Calculated properties

crystal & symmetry & functional & Kurtz–Perry effective second-harmonic generation coefficient d_KP [pm/V] & maximum SHG coefficient d for parallel pump and harmonic polarizations [pm/V] & Miller's delta [pm/V] \\
\hline
Ba₃MgTaNbO₉ & P3m1 & r2SCAN meta-GGA & 1.18 & 1.71 & 0.031 \\
beryllium zinc tin arsenide (BeZnSn₂As₄) & I4̄ & r2SCAN meta-GGA & 77.2 & 105 & 0.052 \\